DFT results

HCdOCl (P63mc, No. 186) by r²SCAN → cell volume V 120.9 Å³, number of atoms in the cell 8